DFT results

WK2Br6 in I4/m | r2SCAN+U+rVV10 | heat capacity at 50 K and constant volume 120.6 J/(mol K) | heat capacity at 100 K and constant volume 180.9 J/(mol K) | heat capacity at 200 K and constant volume 211.5 J/(mol K) | heat capacity at 298 K and constant volume 218.7 J/(mol K) | heat capacity at 600 K and constant volume 223.2 J/(mol K) | heat capacity at 1000 K and constant volume 224.1 J/(mol K)
Zn9ZrSc2 in R-3m | DFT (r2SCAN) | E_above_hull 34 meV atom⁻¹ | cohesive energy 2.56 eV/atom | electronic DOS g(EF) 0.53 per eV per atom | unenhanced Sommerfeld coefficient γ 15.0 mJ/(mol K²) | crystallographic density Dx 6.68 g/cm³
MoCa2O4 in I4/mmm, on the lattice of Sr2MoO4 | PBEsol+DMFT | coefficient of the T-linear term in the electronic heat capacity 10.815 mJ/(mol K²)
SnSiS2Se2 in C2 | PET-OMAD-S (machine-learned potential) | lowest zone-centre optic mode frequency (negative when imaginary) 48.11 cm⁻¹ | orientation-averaged linear thermal expansion coefficient αL(300 K) 10.52 ppm/°C | Grüneisen γ(300 K) 0.338 | Cp(300 K) 134.52 J/(mol K) | absolute entropy at 298.15 K 206.58 J/(mol K)
Ag4Pd3Li2 in C2/m | DFT (r2SCAN) | E_above_hull 22 meV atom⁻¹ | cohesive energy 3.19 eV/atom | electronic DOS g(EF) 0.30 per eV per atom | unenhanced Sommerfeld coefficient γ 6.39 mJ/(mol K²) | crystallographic density Dx 9.03 g/cm³
RhCaF6 in R-3 | DFT (r2SCAN) | heat capacity at 50 K and constant volume 39.2 J/(mol K) | heat capacity at 100 K and constant volume 86.4 J/(mol K) | heat capacity at 200 K and constant volume 142.4 J/(mol K) | heat capacity at 298 K and constant volume 167.2 J/(mol K) | heat capacity at 600 K and constant volume 190.4 J/(mol K) | heat capacity at 1000 K and constant volume 196.0 J/(mol K)
CsSb2F7 in C2/c | DFT (r2SCAN) | heat capacity at 50 K and constant volume 81 J/(mol K) | heat capacity at 100 K and constant volume 138 J/(mol K) | heat capacity at 200 K and constant volume 195 J/(mol K) | heat capacity at 298 K and constant volume 220 J/(mol K) | heat capacity at 600 K and constant volume 241 J/(mol K) | heat capacity at 1000 K and constant volume 246 J/(mol K)
Cu3PdNi2P6 in R-3 | PBEsol+DMFT | coefficient of the T-linear term in the electronic heat capacity 10.34 mJ/(mol K²)
HfPd4Pt3 in Immm | DFT (r2SCAN) | E_above_hull 0.0 meV atom⁻¹ | cohesive energy 5.56 eV/atom | electronic DOS g(EF) 0.68 per eV per atom | unenhanced Sommerfeld coefficient γ 12.72 mJ/(mol K²) | crystallographic density Dx 15.88 g/cm³ | DFT+SOC formation energy -0.569 eV/atom
MgBa3Sb2O9 in P63/mmc | DFT (r2SCAN) | S_vib(50 K) 32 J/(mol K) | S_vib(100 K) 105 J/(mol K) | S_vib(200 K) 243 J/(mol K) | S_vib(298 K) 354 J/(mol K) | S_vib(600 K) 584 J/(mol K) | S_vib(1000 K) 768 J/(mol K)
NbAg3Te2S2 in Cmm2 | r2SCAN+rVV10 | S_vib(50 K) 63.2 J/(mol K) | S_vib(100 K) 137.6 J/(mol K) | S_vib(200 K) 246.4 J/(mol K) | S_vib(298 K) 318.4 J/(mol K) | S_vib(600 K) 453.6 J/(mol K) | S_vib(1000 K) 554.4 J/(mol K)
CeRu2CP in Cmcm | DFT (r2SCAN) | E_above_hull 0.0 meV atom⁻¹ | cohesive energy 6.25 eV/atom | electronic DOS g(EF) 0.42 per eV per atom | unenhanced Sommerfeld coefficient γ 4.95 mJ/(mol K²) | crystallographic density Dx 8.47 g/cm³